DFT results

crystal & symmetry & theory & volume of the conventional unit cell [Å³] & number of atoms in the cell & volume per atom [Å³] \\
\hline
PbNb$_{5}$ & Cmmm & PBEsol & 219.5 & 12 & 18.29 \\